Calculated properties

At the r2SCAN+rVV10 level, Pm-3m FeCo(110) on P63/mmc CrSb(10-10) shows a work of separation per unit area of 2.74 J/m^2, a shortest nearest-neighbor distance across the interface of 2.50 Å and a CPD of -0.02 eV. According to r2SCAN+rVV10, triclinic C$_{26}$H$_{36}$B$_{10}$O$_{8}$ in P$\bar{1}$, No. 2 has a first-neighbor distance r(C–H) of 1.08 Å, a first-neighbor distance r(H–B) of 1.18 Å, a first-neighbor distance r(C–O) of 1.21 Å and a NN C–C separation of 1.39 Å. According to DFT (r2SCAN), tetragonal RbBa$_{4}$F$_{10}$ in I4/mmm, No. 139 has an average Rb Bader charge of 0.91 e, an average Ba Bader charge of 1.72 e and an average F Bader charge of -0.78 e. According to DFT (r2SCAN), monoclinic Mn$_{3}$Be$_{2}$Si$_{4}$ in C2/c, No. 15 has a plasma frequency of 0.79 eV, an rms electron group velocity at E$_{F}$ of 1.31 ×10⁵ m/s, a product of resistivity and mean free path of 115 ×10⁻¹⁶ Ω m², an ω$_{p}$,min of 0.63 eV, an ω$_{p}$,max of 0.95 eV and a product of resistivity and electron mean free path along the most favourable axis of 86.6 ×10⁻¹⁶ Ω m².